Computed values

We ran HSE06 on the (Si_Sc + Zr_Sc) complex in cubic Sc2O3 and found that its total magnetic moment in charge state +2 is 0 μB, its total magnetic moment in charge state +1 is 1 μB, its total magnetic moment in charge state 0 is 0 μB, its total magnetic moment in charge state -1 is 1 μB and its total magnetic moment in charge state -2 is 0 μB.
When the (Ca_Al + N_O) complex in α-Al2O3 [R-3c] is calculated with HSE06 (remark: the host may rearrange around Ca_Al–N_O(+2)), the total magnetic moment in charge state +2 is 0 μB.
We ran HSE06 on the (Hf_Si + F_i) complex in low quartz (SiO2) (remark: Hf_Si–F_i can rearrange into a lower defect) and found that its total magnetic moment in charge state -1 is 0 μB.
We ran HSE06 on the (V_As + H_i) complex in zinc blende GaAs (remark: v_As–H_i(-2) can rearrange into a lower defect; v_As–H_i can rearrange into a lower defect) and found that its total magnetic moment in charge state -2 is 0 μB.
We ran HSE06 on the (Hf_Zr + F_i) complex in baddeleyite (ZrO2) (remark: Hf_Zr–F_i(+1) can rearrange into a lower defect; Hf_Zr–F_i can rearrange into a lower defect) and found that its total magnetic moment in charge state +1 is 2 μB.
We ran HSE06 on Be on Ga's site next to Ge on Ga's site in wurtzite GaN [P63mc] and found that its total magnetic moment in charge state 0 is 0 μB.
When Cl on O's site in cubic Y2O3 [Ia-3] is calculated with HSE06, the total magnetic moment in charge state +1 is 0 μB, the total magnetic moment in charge state 0 is 1 μB and the total magnetic moment in charge state -1 is 2 μB.
We ran HSE06 on the (S_C + V_C) complex in 4H-SiC and found that its total magnetic moment in charge state +3 is 1 μB, its total magnetic moment in charge state +2 is 0 μB, its total magnetic moment in charge state +1 is 1 μB and its total magnetic moment in charge state 0 is 0 μB.
We ran HSE06 on the (Si_N + V_N) complex in β-Si3N4 and found that its total magnetic moment in charge state +3 is 1 μB, its total magnetic moment in charge state +2 is 0 μB, its total magnetic moment in charge state +1 is 1 μB, its total magnetic moment in charge state 0 is 0 μB, its total magnetic moment in charge state -2 is 0 μB and its total magnetic moment in charge state -3 is 1 μB.
When Si on Hf's site next to W on Hf's site in HfZrO4 [Pc] (an ordered alloy) is calculated with HSE06 (remark: some electrons of Si_Hf–W_Hf(-3) may be the host's own), the total magnetic moment in charge state -3 is 1 μB.
We ran HSE06 on the (Sb_Si + O_i) complex in diamond cubic Si and found that its total magnetic moment in charge state +1 is 0 μB.
When the (F_O + V_Hf) complex in hafnon (HfSiO4) is calculated with HSE06 (remark: the host may rearrange around F_O–v_Hf(+1)), the total magnetic moment in charge state +1 is 0 μB.
We ran HSE06 on the (Sn_Hf + Sr_Hf) complex in monoclinic HfO2 (remark: the host may rearrange around Sn_Hf–Sr_Hf(+1); a lower state of Sn_Hf–Sr_Hf(+1) may be missing) and found that its total magnetic moment in charge state +1 is 1 μB.
We ran HSE06 on the (N_O + N_O) complex in A-La2O3 (remark: N_O–N_O(+4) may not be converged; a level of N_O–N_O may be missing) and found that its total magnetic moment in charge state +4 is 0 μB.